Calculated properties

r²SCAN+rVV10 with HSE06 band edges gives Ag vacancy in AgAlTeSe (I212121) (in the growth that favours it most) a formation energy with the Fermi level at midgap of 0.08 eV.
r2SCAN meta-GGA gives Sn-119 Moessbauer spectrometry of Sn7GeO16 (Immm, no. 71) an average isomer shift relative to CaSnO3 or SnO2 of 0.04 mm/s.
r²SCAN+rVV10 predicts that MgGa2TeSe3 (P1, no. 1) (temperature: 600 K) has a phonon thermal conductivity of 2.9 W/(m·K), a phonon thermal conductivity of the isotopically pure crystal of 2.9 W/(m·K), a phonon thermal conductivity for a grain size of 100 nm of 1.9 W/(m·K), a lattice thermal diffusivity (D_lat) of 1.9 mm²/s, a constant-volume heat capacity of 1.52 MJ/(m³ K) and an anharmonic phonon line width in % of frequency (heat-capacity-weighted average) of 2.1.
PET-OMat-S (machine-learned potential) predicts that Zr3In (P63/mmc, no. 194) (remark: without LO-TO splitting) has a highest phonon wavenumber at q = 0 (without LO–TO splitting) of 186 cm-1.
r2SCAN meta-GGA gives V2CrZn (P4/mmm) an unscreened free-electron (Drude) plasma energy of 2.26 eV, an unscreened plasma energy (minimum over polarisation directions) of 1.80 eV, a lowest volume plasmon energy E_p of 16.51 eV, a solar absorptance of an opaque sample of 39 %, a visible light transmittance of a 10 nm film of 13 % and an energy width ΔE of the hyperbolic window of 0.00 eV.
r2SCAN meta-GGA predicts that LaY7O12 (C2/c) has a specific heat capacity at constant volume c_V (T = 298 K) of 0.427 J/(g K).
r²SCAN with HSE06 band edges predicts that a substitutional nitrogen impurity at the oxygen site in Na2CaZrSi2O7F2 (P21/c, no. 14) (Wyck. 4e, frac. coords 0.13 0.65 0.84, defect's lowest-energy growth limit) has a formation energy in the +1 charge state with the Fermi level at the valence band maximum of 0.93 eV, a formation energy in the 0 charge state with the Fermi level at the valence band maximum of 2.27 eV and a formation energy in the -1 charge state with the Fermi level at the valence band maximum of 4.76 eV.
HSE06 hybrid DFT predicts that a (33-1)-oriented surface of ZnBe2Se3 (Cc, no. 9) (outermost layer ZnBe2Se2, subsurface Se, from the bulk band edges) has a surface IP of 6.38 eV.
r2SCAN meta-GGA predicts that orthorhombic perovskite neodymium scandium oxide has a dimensionless Fröhlich coupling strength for electrons of 3.52, an electron polaron binding energy of 263 meV and an average ħω_LO of 71 meV.
r2SCAN meta-GGA predicts that CaRuIrC2 (I-4m2, no. 119) has an optical absorption per unit volume of a small spherical particle in water between 400 and 700 nm of 13 μm²/μm³ and an optical absorption per unit volume of a small spherical particle in water between 700 and 1350 nm of 9.0 μm²/μm³.
r2SCAN meta-GGA predicts that O on N's site next to interstitial H in β-Si3N4 (P63/m) has an E_bind (positive if bound) for O_{N} (q = +1) + H_{i} (q = +1) → (O_{N}–H_{i}) (q = +2) of -0.86 eV.
HSE06 hybrid DFT predicts that AuCrSe2 (R-3m, no. 166) has a high-frequency dielectric constant ε_∞ of 8.82, a refractive index of 2.97, a refractive index anisotropy (Δn) of 0.216, a R (below E_g) of 0.246 and an electronic polarizability α_e of 15.5 Å³ per formula unit.